Simulation summary

Ti-Nb-Mn compound TiNb2Mn3 in No. 123, (110) facet, 4.2 Å thick film by PBEsol+DMFT -> electronic specific-heat coefficient γ 57.594 mJ/(mol K²)
Nb-Rh-Co-Ga compound NbRhCoGa in No. 216, (110) facet, 6.4 Å thick film by PBEsol+DMFT -> electronic specific-heat coefficient γ 11.732 mJ/(mol K²)
Ba-Co-Ni-Ga compound Ba4Co3NiGa8 in No. 8 by PBEsol+DMFT -> electronic specific-heat coefficient γ 36.64 mJ/(mol K²)
L10 CoPt in P4/mmm, -1% uniaxial strain along [001] by PBEsol+DMFT -> electronic specific-heat coefficient γ 44.22 mJ/(mol K²)